First-principles data

1. CsCuMn2Cl8 (P-3): r2SCAN+U+rVV10 shifted to the HSE06 gap refractive index for 589 nm light polarised normal to the c axis 1.60, index of refraction along c at a wavelength of 589 nm 1.54
2. CaZn3SeTe3 (R3m): DFT (PBEsol) (remark: without LO-TO splitting) highest Γ-point phonon frequency 231 1/cm
3. MgAu2SiTe4 (I-42m): DFT (r2SCAN) (remark: doubtful: the gap is so narrow that the bands may be inverted) average electron effective mass 0.04 mₑ
4. Aea2 Si2CN4(100) on P-3m1 SrMg2Sb2(0001): r2SCAN+rVV10 work of separation 1.07 J m-2, minimum atom–atom distance between film and substrate 1.97 Å, interfacial dipole shift 1.36 eV
5. TaRh2Ru (P4/mmm), on the lattice of TaRh2Ni: DFT (PBEsol) phonon-limited basal-plane resistivity at room temperature 8.951 uOhm cm, phonon contribution to the c-axis resistivity at room temperature 7.799 uOhm cm, electron-phonon interaction constant lambda 0.345, electron mean free path at room temperature 9.806 nm
6. LiGeBO4 (I-4), Ge vacancy: hybrid DFT (HSE06) transition level (3−/4−) above Ev 3.93 eV, transition level (3−/4−) below Ec 2.85 eV
7. YGaAl (C2/m): DFT (r2SCAN) ε2 at 0.5 eV excluding the intraband (Drude) term 51, ε2 at 0.75 eV excluding the intraband (Drude) term 38, ε2 at 1 eV excluding the intraband (Drude) term 28, ε2 at 1.25 eV excluding the intraband (Drude) term 25, ε2 at 1.5 eV excluding the intraband (Drude) term 24, ε2 at 2 eV excluding the intraband (Drude) term 19
8. LiCuNp2O2Te2 (P-4m2): DFT (r2SCAN) in-plane electron effective mass m*ab 2.7 mₑ, electron effective mass along c 3.1 mₑ